Computed values

Formula, Symmetry, Method, Result
C3H5N, "Pnma, No. 62", r2SCAN+rVV10, mean Bader atomic volume of carbon 9.5 Å^3; mean Bader atomic volume of hydrogen 6.4 Å^3; mean Bader atomic volume of nitrogen 21.8 Å^3
Cu3TiSc, "I4mm, No. 107", r2SCAN, "rms Fermi velocity 3.41 10⁵ m/s; plasma frequency along the a axis 3.70 eV; ω_p,b 3.70 eV; plasma energy along the c direction 3.30 eV"
FeHfB4, "Cmmm, No. 65", r2SCAN, calculated band gap including spin-orbit coupling 0.00 eV
GeH3Cl (germyl chloride), "Cmc21, No. 36", HSE06+D3, distance from Ge to its farthest first-shell neighbor 1.515 Å